Simulation summary

Compound; Method; Valence offset (film less substrate) [eV]; Conduction offset (film less substrate) [eV]
P-4m2 AlInAs2(001) [zincblende (100)] on P4/nmm SnO(001); r2SCAN+rVV10 with HSE06 band edges; -0.20; 0.95
P3121 Te(10-10) on P63/mmc InSe(0001); r2SCAN+rVV10 with HSE06 band edges; 0.92; 0.21
AlInN2(010) [wurtzite (10-10)]/MgB9N(0001) heterojunction; r2SCAN+rVV10 with HSE06 band edges; -1.38; -1.22
Ca2GeO4(100)/hexagonal BN(0001) heterojunction; r2SCAN+rVV10 with HSE06 band edges; 1.24; 1.18
AgAlS2(101)/hexagonal MoS2(0001) heterojunction; r2SCAN+rVV10 with HSE06 band edges; -0.51; 1.24
Ba5Ta4O15(0001)/LaYO3(110) heterojunction; r2SCAN+rVV10 with HSE06 band edges; -1.03; -3.04
P4/nmm SnO(001) on I4/mmm Ba2ZnN2(001); r2SCAN+rVV10 with HSE06 band edges; 0.0236; -0.918
PbI2(0001) [4H polytype]/HfS2(0001) heterojunction; r2SCAN+rVV10 with HSE06 band edges; 0.256; 0.608
RbLaSe2(10-14)/TiO2(100) [P42/mnm] heterojunction; r2SCAN+rVV10 with HSE06 band edges; 2.12; 1.62
TlInS2(0001)/GaAs(111)B heterojunction; r2SCAN+rVV10 with HSE06 band edges; -0.598; -1.12
Cmcm InVO4(010) on P3121 Te(10-10); r2SCAN+rVV10 with HSE06 band edges; -3.43; 0.80
BaZrO3(110)/ZnCr2O4(110) heterojunction, coincidence cell 2; r2SCAN+rVV10 with HSE06 band edges; -1.24; -0.822